Computed values

Task: estimate the DFT-r2SCAN result for intermetallic Fe<sub>7</sub>Pt (space group Im-3m).
Answer: permittivity at 633 nm (ε1) -3.0 and permittivity at 633 nm (ε2) 20

Task: estimate the DFT-r2SCAN result for the scandium iron tin carbide Sc<sub>2</sub>FeSnC (space group P4/mmm).
Answer: permittivity at 633 nm (ε1) 4.2 and permittivity at 633 nm (ε2) 14

Q: What does DFT-r2SCAN give for intermetallic Ru<sub>3</sub>IrGa<sub>4</sub> (space group Pmmm)?
A: The permittivity at 633 nm (ε1) is 2.9 and the permittivity at 633 nm (ε2) is 6.6.

Task: estimate the DFT-r2SCAN result for the yttrium boride YB<sub>6</sub> (space group Pm-3m).
Answer: permittivity at 633 nm (ε1) 0.83 and permittivity at 633 nm (ε2) 1.0

Q: What does DFT-r2SCAN give for Cu<sub>7</sub>Se<sub>2</sub>S<sub>2</sub> (space group Cmmm)?
A: The permittivity at 633 nm (ε1) is 9.6 and the permittivity at 633 nm (ε2) is 2.9.

Q: What does DFT-r2SCAN give for Ba2Rh5As4 (space group Fmmm)?
A: The permittivity at 633 nm (ε1) is 3.3 and the permittivity at 633 nm (ε2) is 14.

Q: What does DFT-r2SCAN give for ScIn7 (space group Fm-3m)?
A: The permittivity at 633 nm (ε1) is -29 and the permittivity at 633 nm (ε2) is 25.

Q: What does DFT-r2SCAN give for intermetallic Y<sub>2</sub>Pt<sub>3</sub>GaSn<sub>4</sub> (space group P-4m2)?
A: The permittivity at 633 nm (ε1) is 3.2 and the permittivity at 633 nm (ε2) is 21.

Task: estimate the DFT-r2SCAN result for the titanium iron boride Ti<sub>2</sub>FeB<sub>2</sub> (space group Cmmm).
Answer: permittivity at 633 nm (ε1) 3.1 and permittivity at 633 nm (ε2) 21

Q: What does r²SCAN+rVV10 give for the yttrium telluride Y<sub>4</sub>Te<sub>7</sub> (space group P-42m)?
A: The permittivity at 633 nm (ε1) is 8.6 and the permittivity at 633 nm (ε2) is 2.8.

Q: What does DFT-r2SCAN give for the rhodium platinum zinc silicide RhPtZn<sub>4</sub>Si<sub>2</sub> (space group P-6m2)?
A: The permittivity at 633 nm (ε1) is 8.5 and the permittivity at 633 nm (ε2) is 14.

Task: estimate the r²SCAN+rVV10 result for intermetallic Na<sub>2</sub>CaZnBi<sub>2</sub> (space group Pmc2<sub>1</sub>).
Answer: permittivity at 633 nm (ε1) 19 and permittivity at 633 nm (ε2) 11

Task: estimate the DFT-r2SCAN result for intermetallic VMo<sub>7</sub> (space group P4/mmm).
Answer: permittivity at 633 nm (ε1) -1.7 and permittivity at 633 nm (ε2) 29

Task: estimate the DFT-r2SCAN result for Pd6AuIn2 (space group C2/m).
Answer: permittivity at 633 nm (ε1) -8.5 and permittivity at 633 nm (ε2) 14

Task: estimate the DFT-r2SCAN result for intermetallic SrCaAgAu (space group Amm2).
Answer: permittivity at 633 nm (ε1) -5.2 and permittivity at 633 nm (ε2) 11

Q: What does DFT-r2SCAN give for intermetallic LaY<sub>2</sub>Cu<sub>3</sub> (space group P4/mmm)?
A: The permittivity at 633 nm (ε1) is -3.3 and the permittivity at 633 nm (ε2) is 8.7.